When vanadyl molybdate (P4/n, No. 85) is calculated with r2SCAN+U+rVV10, the largest phonon frequency in the Brillouin zone is 1035 cm⁻¹, the maximum longitudinal phonon frequency at the Gamma point is 1006 cm⁻¹, the mean vibrational frequency is 412 cm⁻¹, the Debye temperature Θ_D based on the mean phonon frequency ⟨ω⟩ is 791 K, the largest gap in the vibrational density of states (VDOS) is 341 cm⁻¹ and the vibrational energy at 0 K is 76.7 meV per atom.